Simulation summary

ZrSrNa₂Cl₈ [P2/m, #10] by r2SCAN+rVV10 -> Bader volume averaged over Na sites 9.4 Å3, Bader volume averaged over Sr sites 19.3 Å3, Bader volume averaged over Zr sites 11.7 Å3, Bader volume averaged over Cl sites 34.4 Å3
Ga₃NiCa [Cmcm, #63] by DFT (r2SCAN) -> atomic volume 17.7 Å³/atom
SnZnMgF₆ [P312, #149], hole carriers by HSE06+SOC -> S (600 K, doping 1e+18 cm⁻³) 675 μV K⁻¹, S (600 K, doping 1e+19 cm⁻³) 477 μV K⁻¹, S (600 K, doping 1e+20 cm⁻³) 284 μV K⁻¹, S (600 K, doping 1e+21 cm⁻³) 123 μV K⁻¹
Rb₃PO₃S [R3c, #161] by DFT (r2SCAN) -> energy above hull (E_hull) 22 meV per atom, E_coh per atom 4.22 eV/atom, calculated density 3.30 g/cm^3
LaSe₂Br₂ [P-1, #2] by r2SCAN+rVV10 shifted to the HSE06 gap -> refractive index at 589 nm in a direction 39° from the b axis 2.32, n (λ = 589 nm, E at 26° to a) 2.66, refractive index at 589 nm in a direction 66° from the b axis 3.42
Ti3Te [I-4] by DFT (r2SCAN) -> elastic tensor component C11 160 GPa, elastic tensor component C12 124 GPa, elastic tensor component C13 70.2 GPa, elastic tensor component C33 203 GPa, elastic tensor component C44 43.9 GPa, elastic tensor component C66 57.0 GPa
Cu₂PdTi [Pmmn, #59] by DFT (PBEsol) -> bulk modulus B_0 173 GPa
Cs2HgNpBr6 [Pmmn] by r2SCAN+U -> atomic volume 48.8 Å³/atom